Calculated properties

Within rev-vdW-DF2, FeBiSbTe4 (space group R3m, no. 160) is found to have a volume of the conventional unit cell (hexagonal axes, 21 atoms) of 626.3 Å³.

Within MACE-MPA-0 (machine-learned potential), Zn2ZrO4 (space group C2/m, no. 12) is found to have a volume of the conventional unit cell (14 atoms) of 190.0 Å³ and a volume per atom of 13.57 Å³.